Calculated properties

tetragonal CoPtRh2 (I-4m2) by SevenNet-l3i5 (machine-learned potential) -> unit cell volume 111.2 Å³, number of formula units Z 2
CeCuSi2 (Cmcm) by DFT-r2SCAN -> volume of the conventional unit cell (16 atoms) 288.6 Å³
tetragonal Ba5O2Sb2 (P4/mmm) by r2SCAN+rVV10 -> cell volume (Z = 1) 298.1 Å³
hexagonal MnMoN2 (P63/mmc) by AM05 (remark: not the ground state) -> unit cell volume 72.82 Å³, number of formula units Z 2, volume per atom 9.102 Å³
Ba2MoO5 (P4mm) by r2SCAN+U -> unit cell volume (Z = 1) 142.2 Å³, volume per atom 17.78 Å³
Ta4VC2N3 (P3m1) by DFT (LDA) -> unit cell volume 103.3 Å³, number of formula units Z 1
α-quartz GeO2 (P3221) by MACE-MPA-0 (machine-learned potential) -> volume of the conventional unit cell (Z = 3) 129.3 Å³
tetragonal Ag2BeSiTe4 (I-42m) by r2SCANh -> conventional cell volume (Z = 2) 450.1 Å³
cubic Cs3Rb (Fm-3m) by DFT-PBEsol -> volume of the unit cell 1626 Å³, number of formula units Z 4
Ac2NBr3 (Ibam) by r2SCAN+rVV10 -> cell volume 709.4 Å³, number of atoms in the cell 24
aluminum nitride (AlN) by PBE+D3(BJ) -> cell volume V (Z = 2) 41.56 Å³
trigonal Ga4S2SeTe (P3m1) by DFT (LDA) -> volume of the unit cell 188.8 Å³, number of atoms in the cell 8, volume per atom 23.60 Å³
monoclinic NiPd3Zn (C2/c) by DFT-r2SCAN -> volume of the unit cell 276.4 Å³, number of atoms in the cell 20
2H-copper indium oxide by DFT-r2SCAN -> cell volume 109.5 Å³, number of formula units Z 2, volume per atom 13.69 Å³
InAl2B2As5 (R3m) by DFT-r2SCAN -> cell volume (hexagonal axes, 30 atoms) 607.2 Å³
tetragonal CoSiSm (P4/nmm) by DFT-r2SCAN -> unit cell volume 110.2 Å³, number of formula units Z 2